DFT results

rhombohedral CaHf4(PO4)6 (space group R-3) | DFT-r2SCAN | lattice vibrational entropy at 50 K: 56 J/(mol K) | lattice vibrational entropy at 100 K: 178 J/(mol K) | lattice vibrational entropy at 200 K: 420 J/(mol K) | lattice vibrational entropy at 298 K: 626 J/(mol K) | lattice vibrational entropy at 600 K: 1096 J/(mol K) | lattice vibrational entropy at 1000 K: 1498 J/(mol K)
tetragonal Rh2CrGe (space group I4/mmm) | DFT-r2SCAN | E above hull: 0.0 meV per atom | cohesive energy: 5.01 eV/atom | Fermi-level density of states: 0.37 per eV per atom | bare electronic specific heat coefficient γ: 3.48 mJ/(mol K²) | crystal density: 10.08 g cm⁻³
tetragonal iron mononitride (FeN) (space group I4/mmm) | PBEsol+DMFT | electronic specific heat coefficient: 68.60 mJ/(mol K²)
tetragonal Co5AlCu (space group I4mm) | PBEsol+DMFT | electronic specific heat coefficient: 73.29 mJ/(mol K²)
trigonal Ni2TeSe6 (space group P-31m) | PBEsol+DMFT | electronic specific heat coefficient: 14.814 mJ/(mol K²)
orthorhombic Nb2CoIr5 (space group Amm2) | DFT-r2SCAN | E above hull: 8 meV per atom | cohesive energy: 7.23 eV/atom | Fermi-level density of states: 0.39 per eV per atom | bare electronic specific heat coefficient γ: 7.44 mJ/(mol K²) | crystal density: 17.26 g cm⁻³ | DFT+SOC formation energy: -0.576 eV/atom
tetragonal magnesium thioaluminate (MgAl2S4) (space group I-4) | r²SCAN, harmonic, at constant volume | C_v (r2SCAN, harmonic, T = 298 K): 147.0 J/(mol K)
cubic V3Mo5 (space group Im-3m) | DFT-r2SCAN | lowest zone-center optical phonon frequency (negative if imaginary): 188.6 cm^-1 | mean linear thermal expansivity at 300 K: 5.556 10⁻⁶/K | Grüneisen constant γ at 300 K: 1.586 | constant-pressure heat capacity (Cp) at 300 K: 186.24 J/(mol K) | absolute entropy at 298.15 K: 211.84 J/(mol K)
LaMnOTe2 (space group C2/m) | DFT-r2SCAN | isochoric molar heat capacity at 50 K: 48.5 J/(mol K) | isochoric molar heat capacity at 100 K: 84.5 J/(mol K) | isochoric molar heat capacity at 200 K: 109.5 J/(mol K) | isochoric molar heat capacity at 298 K: 117.0 J/(mol K) | isochoric molar heat capacity at 600 K: 122.5 J/(mol K) | isochoric molar heat capacity at 1000 K: 124.0 J/(mol K)
tetragonal TiNiPt6 (space group P4/mmm) | DFT-r2SCAN | E above hull: 0.0 meV per atom | cohesive energy: 5.96 eV/atom | Fermi-level density of states: 0.95 per eV per atom | bare electronic specific heat coefficient γ: 17.92 mJ/(mol K²) | crystal density: 18.05 g cm⁻³ | DFT+SOC formation energy: -0.514 eV/atom
TaNi (space group P4/nmm) | PBEsol+DMFT | electronic specific heat coefficient: 2.892 mJ/(mol K²)
cubic MoIr7 (space group Fm-3m) | DFT-r2SCAN | E above hull: 38 meV per atom | cohesive energy: 7.08 eV/atom | Fermi-level density of states: 0.72 per eV per atom | bare electronic specific heat coefficient γ: 13.52 mJ/(mol K²) | crystal density: 20.91 g cm⁻³ | DFT+SOC formation energy: -0.140 eV/atom
orthorhombic Hg2TeI (space group Ima2) | r²SCAN+rVV10 | E above hull: 94 meV per atom | cohesive energy: 1.52 eV/atom | Fermi-level density of states: 0.09 per eV per atom | bare electronic specific heat coefficient γ: 0.84 mJ/(mol K²) | crystal density: 7.80 g cm⁻³ | DFT+SOC formation energy: -0.149 eV/atom
cubic Mn2TiSi (space group Fm-3m) | r²SCAN, quasi-harmonic to first order, at constant pressure, with the electrons' part, if any | C_p(300 K) from r2SCAN: 91.6 J/(mol K)
cubic Sr3Ir4Sn4 (space group I-43m) | DFT-r2SCAN | isochoric molar heat capacity at 50 K: 122 J/(mol K) | isochoric molar heat capacity at 100 K: 210 J/(mol K) | isochoric molar heat capacity at 200 K: 255 J/(mol K) | isochoric molar heat capacity at 298 K: 265 J/(mol K) | isochoric molar heat capacity at 600 K: 272 J/(mol K) | isochoric molar heat capacity at 1000 K: 274 J/(mol K)
tetragonal LaMgSi (space group I4/mmm) | DFT-r2SCAN | E above hull: 24 meV per atom | cohesive energy: 4.02 eV/atom | Fermi-level density of states: 0.41 per eV per atom | bare electronic specific heat coefficient γ: 2.88 mJ/(mol K²) | crystal density: 4.25 g cm⁻³
trigonal Hf2VSSe5 (space group P3m1) | PBEsol+DMFT | electronic specific heat coefficient: 71.361 mJ/(mol K²)
Mg3RhPt2 (space group P4/mmm) | DFT-r2SCAN | E above hull: 25 meV per atom | cohesive energy: 4.43 eV/atom | Fermi-level density of states: 0.26 per eV per atom | bare electronic specific heat coefficient γ: 3.72 mJ/(mol K²) | crystal density: 10.36 g cm⁻³ | DFT+SOC formation energy: -0.746 eV/atom
tetragonal Ba2AgGa3Al4 (space group P-4m2) | DFT-r2SCAN | E above hull: 30 meV per atom | cohesive energy: 3.36 eV/atom | Fermi-level density of states: 0.35 per eV per atom | bare electronic specific heat coefficient γ: 8.2 mJ/(mol K²) | crystal density: 5.09 g cm⁻³
monoclinic SrMnGa2O6 (space group C2/c) | PET-OMat, harmonic, at constant volume, on a structure that the potential relaxed and DFT didn't | constant-volume heat capacity C_V at 298 K (MLIP, harmonic approximation): 192 J/(mol K)
RhCoPt2 (space group R-3m), (11-20) surface, 5.4 Å film | PBEsol+DMFT | electronic specific heat coefficient: 70.44 mJ/(mol K²)
grattarolaite (Fe3O3(PO4)) | r²SCAN+U | isochoric molar heat capacity at 50 K: 28 J/(mol K) | isochoric molar heat capacity at 100 K: 76 J/(mol K) | isochoric molar heat capacity at 200 K: 148 J/(mol K) | isochoric molar heat capacity at 298 K: 191 J/(mol K) | isochoric molar heat capacity at 600 K: 244 J/(mol K) | isochoric molar heat capacity at 1000 K: 263 J/(mol K)
GaHf3N2 (space group P63/mmc) | DFT-r2SCAN | isochoric molar heat capacity at 50 K: 34.2 J/(mol K) | isochoric molar heat capacity at 100 K: 73.8 J/(mol K) | isochoric molar heat capacity at 200 K: 109.8 J/(mol K) | isochoric molar heat capacity at 298 K: 126.6 J/(mol K) | isochoric molar heat capacity at 600 K: 142.8 J/(mol K) | isochoric molar heat capacity at 1000 K: 147.0 J/(mol K)
tetragonal TiFeCo6 (space group P4/mmm) | DFT-r2SCAN | E above hull: 85 meV per atom | cohesive energy: 4.79 eV/atom | Fermi-level density of states: 0.59 per eV per atom | bare electronic specific heat coefficient γ: 11.20 mJ/(mol K²) | crystal density: 8.34 g cm⁻³
tetragonal RhAg6 (space group I4/mmm) | PBEsol+DMFT | electronic specific heat coefficient: 16.086 mJ/(mol K²)
cubic Ba2ScGeO6 (space group Fm-3m) | DFT-r2SCAN | E above hull: 87 meV per atom | cohesive energy: 5.68 eV/atom | Fermi-level density of states: 0.50 per eV per atom | bare electronic specific heat coefficient γ: 11.7 mJ/(mol K²) | crystal density: 6.16 g cm⁻³
monoclinic Cs2HAsO4·2H2O (space group P21/c) | DFT-r2SCAN | isochoric molar heat capacity at 50 K: 77 J/(mol K) | isochoric molar heat capacity at 100 K: 125 J/(mol K) | isochoric molar heat capacity at 200 K: 175 J/(mol K) | isochoric molar heat capacity at 298 K: 209 J/(mol K) | isochoric molar heat capacity at 600 K: 266 J/(mol K) | isochoric molar heat capacity at 1000 K: 298 J/(mol K)
rhombohedral PdNi (space group R-3m) | PBEsol+DMFT | electronic specific heat coefficient: 37.82 mJ/(mol K²)
rhombohedral La5YGe4 (space group R3) | PET-OMat, harmonic, at constant volume, on a structure that the potential relaxed and DFT didn't | constant-volume heat capacity C_V at 298 K (MLIP, harmonic approximation): 244 J/(mol K)
Li4Be3(PO4)3Br sodalite | DFT-r2SCAN | lattice vibrational entropy at 50 K: 16 J/(mol K) | lattice vibrational entropy at 100 K: 67 J/(mol K) | lattice vibrational entropy at 200 K: 189 J/(mol K) | lattice vibrational entropy at 298 K: 310 J/(mol K) | lattice vibrational entropy at 600 K: 607 J/(mol K) | lattice vibrational entropy at 1000 K: 872 J/(mol K)
Ag2CuSbS4 (space group I-42m) | DFT-r2SCAN | heat capacity at constant pressure (T = 300 K): 188.0 J/(mol K) | gravimetric heat capacity (T = 300 K): 0.355 J/g·K
tetragonal Ca2Ag3Zn4In (space group P-4m2) | DFT-r2SCAN | E above hull: 74 meV per atom | cohesive energy: 2.33 eV/atom | Fermi-level density of states: 0.48 per eV per atom | bare electronic specific heat coefficient γ: 11.2 mJ/(mol K²) | crystal density: 6.26 g cm⁻³